Computed values

Sr<sub>3</sub>Pt<sub>3</sub>Ge (space group #12) by r²SCAN => ρλ along the worst axis 50.2 ×10⁻¹⁶ Ω m²
Pm-3m NiAl(110) grown on Cmcm ZrSi<sub>2</sub>(021) by r²SCAN+rVV10 => W<sub>sep</sub> 2.82 J/m², closest atomic contact across the interface 2.14 Å, work function of NiAl minus that of ZrSi<sub>2</sub> -0.00127 eV
Tc<sub>2</sub>N (space group #194) by r²SCAN => DOS at the Fermi level 0.46 per eV per atom
SrSi<sub>7</sub>N<sub>10</sub> (space group #7), nitrogen vacancy defect (VN), 2a site at x = 0.63, y = 0.13, z = 0.3, growth conditions giving the lowest defect formation energy by r²SCAN with HSE06 band edges (remark: further charges may be stable) => formation energy at the VBM for charge state +3 -2.43 eV, formation energy at the VBM for charge state +2 -0.97 eV, formation energy at the VBM for charge state +1 0.00 eV, formation energy at the VBM for charge state 0 2.97 eV, formation energy at the VBM for charge state -1 6.21 eV, formation energy at the VBM for charge state -2 10.66 eV
α-zinc diphosphate by r²SCAN => elastic modulus c<sub>11</sub> 200 GPa, elastic modulus c<sub>12</sub> 82.8 GPa, elastic modulus c<sub>13</sub> 74.0 GPa, elastic modulus c<sub>22</sub> 222 GPa, elastic modulus c<sub>23</sub> 85.7 GPa, elastic modulus c<sub>33</sub> 150 GPa
FrNi<sub>2</sub>Se<sub>3</sub> (space group #166) by r²SCAN+rVV10 => theoretical band gap E<sub>g</sub> 0.50 eV
amorphous Si65Al35 oxynitride with 22% N by r²SCAN+rVV10 (remark: a learned potential made the glass) => Born effective charge averaged over Al atoms 2.77 e, Born effective charge averaged over N atoms -2.09 e, Born effective charge averaged over O atoms -1.78 e, Born effective charge averaged over Si atoms 3.20 e
Li3CeSb2 (space group P-3m1) by r²SCAN => frequency-pressure slope of the highest phonon mode 11.1 cm-1/GPa, Grüneisen parameter of the highest-frequency mode 1.29, smallest Gruneisen parameter of phonon modes at 50 cm-1 and above 1.1, bulk modulus 43 GPa
silver titanium phosphate (space group #167) by r²SCAN => direction-averaged coefficient of linear thermal expansion (CLTE) at 300 K 0.2 ×10⁻⁶ K⁻¹, mean CLTE, 300 K to 1000 K 1.4 ×10⁻⁶ K⁻¹, α<sub>L</sub> (full QHA, 300 K) 0.0 ×10⁻⁶ K⁻¹, mean Gruneisen coefficient γ(300 K) 0.03, (∂P/∂T)_V at 300 K 0.07 MPa/K, ZPE-induced relative change in equilibrium volume 0.57 % of volume
KGa<sub>2</sub>Cl<sub>7</sub> (space group #33) by r²SCAN+rVV10 => K 3p PDOS per atom integrated over occupied states 6.0, barycentre of the filled part of the K 3p band referenced to the valence band edge E<sub>v</sub> -11.16 eV, Ga 4s PDOS per atom integrated over occupied states 0.9, barycentre of the filled part of the Ga 4s band referenced to the valence band edge E<sub>v</sub> -7.41 eV, Ga 4p PDOS per atom integrated over occupied states 1.5, Cl 3p PDOS per atom integrated over occupied states 5.4
NaZn<sub>2</sub>GaO<sub>4</sub> (space group #121), biaxial ε<sub>∥</sub> = +1%, (110) plane by PBEsol => total (electronic + ionic) dielectric constant 8.2
Rb2HfBr5F (space group I4mm) by r²SCAN+rVV10 => V<sub>zz</sub> at the Rb nucleus 1.42 ×10²¹ V/m², EFG asymmetry parameter η at the Rb site 0.25, abs(C<sub>Q</sub>) for Rb 4.58 MHz, highest-frequency Rb NQR line 2.31 MHz, V<sub>zz</sub> at the Hf nucleus -25.9 ×10²¹ V/m², EFG asymmetry parameter η at the Hf site 0.00
BaMgAu2Sn (space group I-4m2) by TPSS => theoretical band gap E<sub>g</sub> 0.00 eV
hexagonal gallium(III) nitride, defect pair of a scandium-for-gallium substitution and a hydrogen interstitial (Sc<sub>Ga</sub>–H<sub>i</sub>) by HSE06 => transition level ε(+/-) measured from the VBM 2.75 eV, transition level ε(+/-) measured down from the CBM 0.44 eV
KTiTe<sub>2</sub> (space group #160), same cell size and shape as KZrTe<sub>2</sub> by PBEsol => density of electronic states g(E) within roughly 0.2 eV on either side of the Fermi level 0.497 states/eV per atom, average v<sub>F</sub> 1.501 10⁵ m/s, spin polarization around the Fermi energy 70.33 %, G<sub>Hill</sub> 17.26 GPa, Young's modulus (Voigt–Reuss–Hill average) 42.79 GPa, single-crystal elastic constant C11 49.84 GPa
MgVO<sub>3</sub> (space group #63) by r²SCAN+U => hole effective mass along the c axis 17 m_e